First-principles data

Compound	Symmetry	System	Functional	Result
tetragonal AcVO₄	I4₁/amd, tetragonal	-	DFT-r2SCAN	formation energy -3.29 eV per atom
ZnS(0001)A (P6₃mc) [4H polytype] covered by Si₃N₄(0001) (P6₃/m)	-	-	r2SCAN+rVV10 with HSE06 band edges	conduction offset (film less substrate) 3.53 eV
orthorhombic NbO(PO₄)	Pna2₁, orthorhombic	hole transport	HSE06+SOC	Seebeck coefficient at 600 K (doping 1e+18 per cm³) 754 μV/K; Seebeck coefficient at 600 K (doping 1e+19 per cm³) 556 μV/K; Seebeck coefficient at 600 K (doping 1e+20 per cm³) 357 μV/K; Seebeck coefficient at 600 K (doping 1e+21 per cm³) 159 μV/K
orthorhombic Ca₃Ru₂Zn₉	Immm, orthorhombic	-	DFT-r2SCAN	permittivity at 633 nm (ε1) -6.5; permittivity at 633 nm (ε2) 17
CdSnSTe	I-4m2	-	PET-OMat-S (machine-learned potential)	formation energy -0.32 eV per atom
Sr4Ag3Mn2O4S4	Ibam	(011) surface	DFT-r2SCAN	surface energy 0.76 J/m²
HfSb	P213	-	DFT-r2SCAN	resistivity rise at 300 K 0.35 % per K; resistivity at 77 K 3.9 μΩ cm; resistivity of 8nm wire along best of three axes at 300 K 40 μΩ cm; current weighted mean free path at 300 K 8.9 nm; Drude lifetime at 300 K 13 fs; electronic thermal conductivity by Wiedemann Franz at 300 K 34 W/(m K)
monoclinic CoCr₃(PO₄)₄	Pm, monoclinic	-	r2SCAN+U	site moments (Co) -2.98 μB
monoclinic Hf₂NbZn₂	C2/m, monoclinic	-	DFT-r2SCAN	electrons per atom (filled shells, Hf 5d) 3.3; band centre from the Fermi level (filled shells, Hf 5d) -1.72 eV; electrons per atom (filled shells, Nb 4d) 4.6; band centre from the Fermi level (filled shells, Nb 4d) -1.36 eV; electrons per atom (filled shells, Zn 3d) 9.9; band centre from the Fermi level (filled shells, Zn 3d) -7.28 eV
orthorhombic Ba₂SrO₃	Immm, orthorhombic	-	WC	calculated smallest direct gap 2.038 eV
K2TlInCl4	P2/m	-	r2SCAN+rVV10	formation energy -1.66 eV per atom
RbNaTeCl6	P312	-2.4% uniaxial strain along [1-100]	DFT-PBEsol	volume 33.0 Å³ per atom